DFT results

K2NbI2Br4 [C2/m] by DFT-HSE06 => calculated least direct gap 1.55 eV
C10H8CaF4O6 [C2/c] by r2SCAN + SOC => valence spin splitting 0.00 meV, valence spin splitting coefficient α 0.00 eV Å, conduction spin splitting 0.00 meV, conduction spin splitting coefficient α 0.00 eV Å
Hf2CuSi4 (001) [Cmcm], 3.6 Å film by DFT-HSE06 => calculated band gap 0.0 eV
CaCdSn2Se4 [P2/m], Sb atom occupying a Sn lattice site, site 1g at 0.5 0 0.5 by r2SCAN+rVV10 with HSE06 band edges => transition level above valence band (+1/0) 0.27 eV, transition level below conduction band (+1/0) 0.00 eV